Computed values

Formula  Symmetry  Theory  Result
HfAu5  #65  PET-OMat-S (machine-learned potential)  unit-cell volume 220.7 Å³; number of atoms in the cell 12
Y2ScTiGe2  Pccm  r²SCAN  volume of the conventional unit cell 265.9 Å³; number of formula units Z 2
cubic tin(IV) oxide  #205  GGA-PBEsol  unit cell volume 133.7 Å³; number of atoms in the cell 12
Li2IrTeSe5  #19  r²SCAN  unit cell volume (36 atoms) 762.5 Å³
Ba3TaF11  #69  r2SCAN+rVV10  volume of the unit cell 1931 Å³; number of formula units Z 8; volume per atom 16.09 Å³
Cs4Au2PBi  #38  MACE-MPA-0 (machine-learned potential)  volume of the conventional unit cell (16 atoms) 675.5 Å³; volume per atom 42.22 Å³
ZnB4Ge  #47  GGA-PBEsol  cell volume V (Z = 1) 56.91 Å³
MnNi7  P-6m2  r²SCAN  cell volume V 87.08 Å³; number of atoms in the cell 8
BaGaAs2  #15  r2SCAN+rVV10  cell volume (64 atoms) 1766 Å³
Al5P2As3  #119  PET-MAD-S 1.6 (machine-learned potential)  conventional cell volume (20 atoms) 438.7 Å³
TlInMnSnI6  R3  r²SCAN  conventional cell volume (hexagonal axes, Z = 3) 1231 Å³
Y2AlGe3  #62  GGA-PBEsol  unit cell volume 489.6 Å³; number of formula units Z 4
CdMg5Te6  #156  mBEEF  unit-cell volume (12 atoms) 408.2 Å³
Ti3Co2Al3  #189  vdW-DF3-opt2  volume of the conventional unit cell (8 atoms) 115.5 Å³
In2AlSb3  #44  GGA-PBEsol  unit cell volume (Z = 2) 392.5 Å³
baria  #194  r²SCAN  volume of the unit cell (Z = 2) 99.48 Å³